{"compound": "RhO(OH) (rhodium(III) oxide hydroxide)", "space_group": "Pmn2₁", "system": "at T = 300 K", "method": "DFT-r2SCAN", "κL [W m⁻¹ K⁻¹]": 110, "monoisotopic lattice thermal conductivity [W m⁻¹ K⁻¹]": 110, "lattice thermal conductivity including grain-boundary scattering (100 nm grains) [W m⁻¹ K⁻¹]": 43, "thermal diffusivity α (lattice only) [mm²/s]": 40, "isochoric volumetric heat capacity [MJ/(m³ K)]": 2.71, "heat-capacity-weighted anharmonic linewidth-to-frequency ratio in percent": 0.26}